DFT results

| Crystal | Space group | System | Method | Remark | Result |
|---|---|---|---|---|---|
| ordered RbI₀.₈Br₀.₂ | No. 139 | - | r2SCAN | - | r2SCAN gap without SOC 4.47 eV |
| Sc₈CTe₃S₃ | No. 166 | - | r2SCAN | - | average volume of scandium atoms by Bader partitioning 12.7 Å^3; average volume of carbon atoms by Bader partitioning 19.4 Å^3; average volume of tellurium atoms by Bader partitioning 39.6 Å^3; average volume of sulfur atoms by Bader partitioning 28.7 Å^3 |
| FeOF (iron(III) oxyfluoride) | No. 26 | - | r2SCAN+U | - | hole effective mass along a 1.9 m₀; b-axis hole effective mass 2.5 m₀; m_h* (∥ c) 3.0 m₀ |
| CsLuZnS₃ | No. 63 | - | r2SCAN+rVV10 shifted to the HSE06 gap | - | n_a(589 nm) 2.28; index of refraction along b at a wavelength of 589 nm 2.18; real part of the refractive index for E ∥ c at 589 nm 2.30 |
| CaHfO₃ (calcium hafnium oxide) | No. 167 | conduction electrons | HSE06+SOC | - | (S²σ/τ)_max at T = 300 K 5.4 ×10¹⁰ W/(m K² s); (S²σ/τ)_max at T = 600 K 21 ×10¹⁰ W/(m K² s); (S²σ/τ)_max at T = 900 K 44 ×10¹⁰ W/(m K² s) |
| P-3m1 Mg3Sb2(0001) on F-43m AlAs(110) | - | - | r2SCAN+rVV10 | - | interfacial work of separation 0.91 J m-2; shortest nearest-neighbour distance across the interface 2.54 Å; interface dipole potential -1.13 eV |
| Ba₃Sb₂ (tribarium diantimonide) | No. 164 | - | r2SCAN+rVV10 | - | u_rms of Ba along c at 298 K 0.145 Å; Ba RMS displacement ⊥ c at 298 K 0.134 Å; u_rms of Sb along c at 298 K 0.121 Å; Sb RMS displacement ⊥ c at 298 K 0.120 Å |
| ScTiCoRh | No. 99 | - | r2SCAN | - | free-carrier plasma energy without interband screening 3.44 eV; smallest eigenvalue of the unscreened plasma frequency tensor 3.35 eV; lowest plasmon excitation energy 13.20 eV; fraction of incident sunlight absorbed by an opaque specimen 47 %; T_lum (film thickness 10 nm) 26 %; width of the hyperbolic frequency range 0.00 eV |
| MgCr₃VSe₈ | No. 160 | - | PET-OMat-S (machine-learned potential) | - | average volume per atom 21.9 Å^3/atom |
| ordered Hf₀.₈₇₅Ti₀.₁₂₅C | No. 123 | neutral Oᵢ center, supercell size: 32 atoms | HSE06 | doubtful: the average over energy may be far from the value at the Fermi level itself, and can even change the other way | DOS near E_F (about ±0.4 eV) 0.081 states/eV per atom |
| LuAlO₃ (lutetium orthoaluminate) | No. 11 | - | LDA | - | average volume per atom 12.5 Å^3/atom |
| Ag₃Zn₂Al₆ | No. 166 | - | r2SCAN | - | real part of the dielectric constant at a wavelength of 633 nm -31; Im(ε) at 633 nm 22 |